crystal & symmetry & theory & remark & result \\
\hline
Sc$_{5}$Si$_{3}$ & #193 & r²SCAN & - & cell volume 314.2 Å³; number of formula units Z 2; volume per atom 19.64 Å³ \\
WNiPt2 & Pmmm & r²SCAN & - & cell volume 56.52 Å³; number of atoms in the cell 4 \\
Fe3GaAl2 & P4/mmm & r²SCAN & doubtful: it relaxed to a cell whose proportions differ from the given one's by over 8% & cell volume 75.77 Å³; number of atoms in the cell 6 \\
V5As & Cmmm & r²SCAN & - & cell volume 159.5 Å³; number of atoms in the cell 12 \\